{"formula": "ZrTiFe", "sg": "Imma", "xc": "r²SCAN", "magnetization [T]": 0.048, "spin polarization at the Fermi level [%]": 34}
{"formula": "Co1 Mg30 Mn1 O32", "sg": "P4/mmm", "xc": "r2SCAN+U", "magnetization [T]": 0.039}
{"formula": "Fe1 Ni6 Pd1", "sg": "P-6m2", "xc": "r²SCAN", "magnetization [T]": 1.02, "spin polarization at the Fermi level [%]": -76}
{"formula": "Al1 Ge2 La2", "sg": "C2/c", "xc": "r²SCAN", "magnetization [T]": 0.064, "spin polarization at the Fermi level [%]": 10}
{"formula": "Ca3 O6 Sb1", "sg": "C2/m", "xc": "r²SCAN", "magnetization [T]": 0.085, "spin polarization at the Fermi level [%]": -97}
{"formula": "Ge1 Ni9 Sn2", "sg": "P4/mmm", "xc": "r²SCAN", "magnetization [T]": 0.034, "spin polarization at the Fermi level [%]": -54}
{"formula": "Au1 Ba8 Mg2", "sg": "C2/m", "xc": "r²SCAN", "magnetization [T]": 0.035, "spin polarization at the Fermi level [%]": 24}
{"formula": "Ba3Sc2NpO9", "sg": "P-3m1", "xc": "r²SCAN", "magnetization [T]": 0.052}
{"formula": "Cs2EuNb6Br18", "sg": "R-3", "xc": "r2SCAN+rVV10", "magnetization [T]": 0.10}
{"formula": "Fe1 Hf2 Zn1", "sg": "P4/mmm", "xc": "r²SCAN", "magnetization [T]": 0.083, "spin polarization at the Fermi level [%]": -1}
{"formula": "KCa3(CO3)4", "sg": "R32", "xc": "r²SCAN", "magnetization [T]": 0.043, "spin polarization at the Fermi level [%]": -100}
{"formula": "GdOs2", "sg": "P63/mmc", "xc": "r²SCAN", "magnetization [T]": 1.43, "spin polarization at the Fermi level [%]": 14, "experiment": "saturation moment per atom 2.23 μB (MgZn2 type, 0 K)"}